r2SCAN gives Hf4C3Sb (space group P6_3/mmc) a formation energy per atom of -0.97 eV/atom.
r2SCAN+U gives Hg2PuF4 (space group C2/m) a formation energy per atom of -2.66 eV/atom.
r2SCAN gives RbK2AuO2 (space group Pnnm) a formation energy per atom of -1.15 eV/atom.
r2SCANh predicts that Bi2(SeO3)2(SeO4) (space group C2/c) has a formation energy per atom of -0.99 eV/atom.
LDA gives PdAgO2 (space group Pmna) a formation energy per atom of -0.55 eV/atom.
r2SCAN gives K2MgBe2Se4 (space group C2/m) a formation energy per atom of -1.23 eV/atom.
r2SCAN gives Sr3Pt3Ge (space group C2/m) a formation energy per atom of -0.87 eV/atom.
r2SCAN predicts that LiPbBrF2 (space group Cmcm) has a formation energy per atom of -2.33 eV/atom.
r2SCAN predicts that Y2ScAlS6 (space group R3) has a formation energy per atom of -1.99 eV/atom.
HSE06 gives PbHfO3 (space group Pbam) a formation energy per atom of -2.57 eV/atom.
PBEsol predicts that MgBeZn2Se4 (space group P3m1) has a formation energy per atom of -0.78 eV/atom.
r2SCAN gives Mg7SiN6 (space group Ibam) a formation energy per atom of -0.97 eV/atom.
r2SCAN predicts that Mg3CdO4 (space group Pm-3m) has a formation energy per atom of -2.42 eV/atom.
MS2 predicts that Cu3Al3SiSe8 (space group P-4) (remark: doubtful: it includes the strain energy of another functional's geometry) has a formation energy per atom of -0.59 eV/atom.
r2SCAN+rVV10 gives AgGaSnO2 (space group C2/m) a formation energy per atom of -1.22 eV/atom.
r2SCAN predicts that Pd2AuIn2 (space group Cmc2_1) has a formation energy per atom of -0.45 eV/atom.